{"formula": "ZrO₂–Sn₃W interface", "xc": "r2SCAN", "remark": "a learned potential made the glass", "Φm,vac (separated metal slab) [eV]": 4.298, "rigid work of separation [J m-2]": 0.433}